Calculated properties

r²SCAN+U+rVV10 predicts that C₃H₇MnNO₆ (space group Pna2₁) has a 44 component of the elastic stiffness tensor in Voigt notation of 9.6 GPa, a 55 component of the elastic stiffness tensor in Voigt notation of 10.7 GPa and a 66 component of the elastic stiffness tensor in Voigt notation of 14.5 GPa.
DFT (r2SCAN) predicts that ZrSiSb₂ (space group Pm) has a 46 component of the elastic stiffness tensor in Voigt notation of -6.8 GPa.
DFT (r2SCAN) predicts that InZr₄Sc (space group Cmmm) has a 11 component of the elastic stiffness tensor in Voigt notation of 106 GPa, a 12 component of the elastic stiffness tensor in Voigt notation of 66.2 GPa, a 13 component of the elastic stiffness tensor in Voigt notation of 75.9 GPa, a 22 component of the elastic stiffness tensor in Voigt notation of 102 GPa, a 23 component of the elastic stiffness tensor in Voigt notation of 79.8 GPa and a 33 component of the elastic stiffness tensor in Voigt notation of 98.0 GPa.
DFT (r2SCAN) predicts that Cu₂Zr (space group P6/mmm) has a 11 component of the elastic stiffness tensor in Voigt notation of 234 GPa, a 12 component of the elastic stiffness tensor in Voigt notation of 113 GPa, a 13 component of the elastic stiffness tensor in Voigt notation of 91.3 GPa, a 33 component of the elastic stiffness tensor in Voigt notation of 158 GPa and a 44 component of the elastic stiffness tensor in Voigt notation of 50.5 GPa.
r²SCAN+rVV10 predicts that Ag₂Ge₃Te₄ (space group C2/m) has a 44 component of the elastic stiffness tensor in Voigt notation of 21.6 GPa, a 55 component of the elastic stiffness tensor in Voigt notation of 27.5 GPa, a 66 component of the elastic stiffness tensor in Voigt notation of 53.1 GPa, a 15 component of the elastic stiffness tensor in Voigt notation of 15.3 GPa, a 25 component of the elastic stiffness tensor in Voigt notation of 12.4 GPa and a 35 component of the elastic stiffness tensor in Voigt notation of 9.5 GPa.
DFT (r2SCAN) gives In₂Pt₄Pd₃ (space group C2/m) a 44 component of the elastic stiffness tensor in Voigt notation of 82.5 GPa, a 55 component of the elastic stiffness tensor in Voigt notation of 47.7 GPa, a 66 component of the elastic stiffness tensor in Voigt notation of 65.3 GPa, a 15 component of the elastic stiffness tensor in Voigt notation of 13.5 GPa, a 25 component of the elastic stiffness tensor in Voigt notation of 3.2 GPa and a 35 component of the elastic stiffness tensor in Voigt notation of -20.7 GPa.
DFT (r2SCAN) predicts that manganese aluminum germanide (MnAlGe) (space group Cm) has a 46 component of the elastic stiffness tensor in Voigt notation of -3.8 GPa.
r²SCAN+rVV10 predicts that SnY₄AsTe₂ (space group P2/m) has a 11 component of the elastic stiffness tensor in Voigt notation of 121 GPa, a 12 component of the elastic stiffness tensor in Voigt notation of 34.6 GPa, a 13 component of the elastic stiffness tensor in Voigt notation of 45.6 GPa, a 22 component of the elastic stiffness tensor in Voigt notation of 121 GPa, a 23 component of the elastic stiffness tensor in Voigt notation of 46.5 GPa and a 33 component of the elastic stiffness tensor in Voigt notation of 104 GPa.
DFT (r2SCAN) predicts that Cu₂La₃Si₄ (space group C2/m) has a 46 component of the elastic stiffness tensor in Voigt notation of -3.5 GPa.
DFT (r2SCAN) gives BaIrO5 (space group P-1) a 24 component of the elastic stiffness tensor in Voigt notation of -5.6 GPa, a 25 component of the elastic stiffness tensor in Voigt notation of 10.8 GPa, a 26 component of the elastic stiffness tensor in Voigt notation of -5.4 GPa, a 34 component of the elastic stiffness tensor in Voigt notation of -3.2 GPa, a 35 component of the elastic stiffness tensor in Voigt notation of 1.5 GPa and a 36 component of the elastic stiffness tensor in Voigt notation of -5.0 GPa.
DFT (r2SCAN) predicts that Ca3La2Ir2 (space group C2/m) has a 11 component of the elastic stiffness tensor in Voigt notation of 50.3 GPa, a 12 component of the elastic stiffness tensor in Voigt notation of 28.2 GPa, a 13 component of the elastic stiffness tensor in Voigt notation of 17.1 GPa, a 22 component of the elastic stiffness tensor in Voigt notation of 82.4 GPa, a 23 component of the elastic stiffness tensor in Voigt notation of 28.5 GPa and a 33 component of the elastic stiffness tensor in Voigt notation of 61.3 GPa.
DFT (r2SCAN) gives Ti₂Li₃Na₅S₈ (space group C2/c) a 11 component of the elastic stiffness tensor in Voigt notation of 57.8 GPa, a 12 component of the elastic stiffness tensor in Voigt notation of 16.0 GPa, a 13 component of the elastic stiffness tensor in Voigt notation of 19.8 GPa, a 22 component of the elastic stiffness tensor in Voigt notation of 62.0 GPa, a 23 component of the elastic stiffness tensor in Voigt notation of 23.0 GPa and a 33 component of the elastic stiffness tensor in Voigt notation of 48.5 GPa.
DFT (r2SCAN) predicts that RuSnSe (space group P2₁/c) has a 11 component of the elastic stiffness tensor in Voigt notation of 184 GPa, a 12 component of the elastic stiffness tensor in Voigt notation of 88.8 GPa, a 13 component of the elastic stiffness tensor in Voigt notation of 64.4 GPa, a 22 component of the elastic stiffness tensor in Voigt notation of 205 GPa, a 23 component of the elastic stiffness tensor in Voigt notation of 77.4 GPa and a 33 component of the elastic stiffness tensor in Voigt notation of 164 GPa.
r²SCAN+rVV10 predicts that Ag2ZrTe3 (space group C2/m) has a 11 component of the elastic stiffness tensor in Voigt notation of 83.4 GPa, a 12 component of the elastic stiffness tensor in Voigt notation of 29.5 GPa, a 13 component of the elastic stiffness tensor in Voigt notation of 19.8 GPa, a 22 component of the elastic stiffness tensor in Voigt notation of 73.0 GPa, a 23 component of the elastic stiffness tensor in Voigt notation of 30.1 GPa and a 33 component of the elastic stiffness tensor in Voigt notation of 64.9 GPa.
DFT (r2SCAN) predicts that PdCe₂S₄ (space group Fdd2) has a 11 component of the elastic stiffness tensor in Voigt notation of 108 GPa, a 12 component of the elastic stiffness tensor in Voigt notation of 53.2 GPa, a 13 component of the elastic stiffness tensor in Voigt notation of 44.7 GPa, a 22 component of the elastic stiffness tensor in Voigt notation of 132 GPa, a 23 component of the elastic stiffness tensor in Voigt notation of 46.9 GPa and a 33 component of the elastic stiffness tensor in Voigt notation of 107 GPa.
DFT (r2SCAN) predicts that Bi₂SrF₈ (space group C2/m) (remark: elastically unstable) has a 44 component of the elastic stiffness tensor in Voigt notation of 8.5 GPa, a 55 component of the elastic stiffness tensor in Voigt notation of 28.3 GPa, a 66 component of the elastic stiffness tensor in Voigt notation of -24.4 GPa, a 15 component of the elastic stiffness tensor in Voigt notation of 2.2 GPa, a 25 component of the elastic stiffness tensor in Voigt notation of 1.1 GPa and a 35 component of the elastic stiffness tensor in Voigt notation of -11.1 GPa.
DFT (r2SCAN) gives Al₂Pt₈Ni (space group C2/m) a 11 component of the elastic stiffness tensor in Voigt notation of 308 GPa, a 12 component of the elastic stiffness tensor in Voigt notation of 195 GPa, a 13 component of the elastic stiffness tensor in Voigt notation of 175 GPa, a 22 component of the elastic stiffness tensor in Voigt notation of 305 GPa, a 23 component of the elastic stiffness tensor in Voigt notation of 206 GPa and a 33 component of the elastic stiffness tensor in Voigt notation of 310 GPa.
DFT (r2SCAN) gives Rh2GeSb (space group P21/m) a 46 component of the elastic stiffness tensor in Voigt notation of 6.2 GPa.
DFT (r2SCAN) gives AlTa3(PO4)6 (space group R3) a 15 component of the elastic stiffness tensor in Voigt notation of 3.4 GPa.
r²SCAN+rVV10 gives H2S (space group Pbcm) a 44 component of the elastic stiffness tensor in Voigt notation of 1.0 GPa, a 55 component of the elastic stiffness tensor in Voigt notation of 5.6 GPa and a 66 component of the elastic stiffness tensor in Voigt notation of 7.2 GPa.
r²SCAN+U gives Hf₂CrBa₃O₉ (space group C2/m) a 11 component of the elastic stiffness tensor in Voigt notation of 310 GPa, a 12 component of the elastic stiffness tensor in Voigt notation of 97.7 GPa, a 13 component of the elastic stiffness tensor in Voigt notation of 95.0 GPa, a 22 component of the elastic stiffness tensor in Voigt notation of 324 GPa, a 23 component of the elastic stiffness tensor in Voigt notation of 101 GPa and a 33 component of the elastic stiffness tensor in Voigt notation of 314 GPa.
DFT (r2SCAN) gives CuCNH2S2 (space group P212121) a 11 component of the elastic stiffness tensor in Voigt notation of 82.3 GPa, a 12 component of the elastic stiffness tensor in Voigt notation of 18.7 GPa, a 13 component of the elastic stiffness tensor in Voigt notation of 21.1 GPa, a 22 component of the elastic stiffness tensor in Voigt notation of 36.4 GPa, a 23 component of the elastic stiffness tensor in Voigt notation of 18.1 GPa and a 33 component of the elastic stiffness tensor in Voigt notation of 59.4 GPa.
DFT (r2SCAN) gives ZnMg₂S₃ (space group Cc) a 46 component of the elastic stiffness tensor in Voigt notation of -10.5 GPa.
r²SCAN+U gives NbCrMnO₆ (space group P4₂nm) a 11 component of the elastic stiffness tensor in Voigt notation of 298 GPa, a 12 component of the elastic stiffness tensor in Voigt notation of 210 GPa, a 13 component of the elastic stiffness tensor in Voigt notation of 154 GPa, a 33 component of the elastic stiffness tensor in Voigt notation of 468 GPa, a 44 component of the elastic stiffness tensor in Voigt notation of 121 GPa and a 66 component of the elastic stiffness tensor in Voigt notation of 232 GPa.
DFT (r2SCAN) gives TiCo2Al3 (space group P4/mmm) a 11 component of the elastic stiffness tensor in Voigt notation of 254 GPa, a 12 component of the elastic stiffness tensor in Voigt notation of 83.0 GPa, a 13 component of the elastic stiffness tensor in Voigt notation of 109 GPa, a 33 component of the elastic stiffness tensor in Voigt notation of 218 GPa, a 44 component of the elastic stiffness tensor in Voigt notation of 142 GPa and a 66 component of the elastic stiffness tensor in Voigt notation of 120 GPa.
r²SCAN+rVV10 predicts that C13H16O (space group Cc) has a 11 component of the elastic stiffness tensor in Voigt notation of 17.5 GPa, a 12 component of the elastic stiffness tensor in Voigt notation of 8.9 GPa, a 13 component of the elastic stiffness tensor in Voigt notation of 9.2 GPa, a 22 component of the elastic stiffness tensor in Voigt notation of 22.7 GPa, a 23 component of the elastic stiffness tensor in Voigt notation of 8.9 GPa and a 33 component of the elastic stiffness tensor in Voigt notation of 21.8 GPa.
DFT (r2SCAN) gives IrRh₃Ge₄ (space group Pm) a 44 component of the elastic stiffness tensor in Voigt notation of 81.4 GPa, a 55 component of the elastic stiffness tensor in Voigt notation of 83.3 GPa, a 66 component of the elastic stiffness tensor in Voigt notation of 98.8 GPa, a 15 component of the elastic stiffness tensor in Voigt notation of 0.3 GPa, a 25 component of the elastic stiffness tensor in Voigt notation of -1.5 GPa and a 35 component of the elastic stiffness tensor in Voigt notation of 1.4 GPa.
DFT (r2SCAN) predicts that Ga₈Fe₄Sc (space group I4/mmm) has a 11 component of the elastic stiffness tensor in Voigt notation of 202 GPa, a 12 component of the elastic stiffness tensor in Voigt notation of 67.7 GPa, a 13 component of the elastic stiffness tensor in Voigt notation of 48.7 GPa, a 33 component of the elastic stiffness tensor in Voigt notation of 221 GPa, a 44 component of the elastic stiffness tensor in Voigt notation of 53.1 GPa and a 66 component of the elastic stiffness tensor in Voigt notation of 45.5 GPa.
DFT (r2SCAN) predicts that Rh₃NiLa₂Si₄ (space group P4̄m2) has a 11 component of the elastic stiffness tensor in Voigt notation of 206 GPa, a 12 component of the elastic stiffness tensor in Voigt notation of 100 GPa, a 13 component of the elastic stiffness tensor in Voigt notation of 121 GPa, a 33 component of the elastic stiffness tensor in Voigt notation of 189 GPa, a 44 component of the elastic stiffness tensor in Voigt notation of 66.0 GPa and a 66 component of the elastic stiffness tensor in Voigt notation of 1.6 GPa.
DFT (r2SCAN) gives AlZn₄Ag (space group C2/c) a 11 component of the elastic stiffness tensor in Voigt notation of 205 GPa, a 12 component of the elastic stiffness tensor in Voigt notation of 55.0 GPa, a 13 component of the elastic stiffness tensor in Voigt notation of 68.0 GPa, a 22 component of the elastic stiffness tensor in Voigt notation of 55.0 GPa, a 23 component of the elastic stiffness tensor in Voigt notation of 56.6 GPa and a 33 component of the elastic stiffness tensor in Voigt notation of 142 GPa.
r²SCAN+rVV10 gives InY₃O (space group P1) a 45 component of the elastic stiffness tensor in Voigt notation of 7.4 GPa, a 46 component of the elastic stiffness tensor in Voigt notation of -4.7 GPa and a 56 component of the elastic stiffness tensor in Voigt notation of 5.0 GPa.
DFT (r2SCAN) gives RhMg₂Ge₂ (space group C2/m) a 44 component of the elastic stiffness tensor in Voigt notation of 23.8 GPa, a 55 component of the elastic stiffness tensor in Voigt notation of 56.4 GPa, a 66 component of the elastic stiffness tensor in Voigt notation of 30.3 GPa, a 15 component of the elastic stiffness tensor in Voigt notation of 5.5 GPa, a 25 component of the elastic stiffness tensor in Voigt notation of 13.5 GPa and a 35 component of the elastic stiffness tensor in Voigt notation of 3.5 GPa.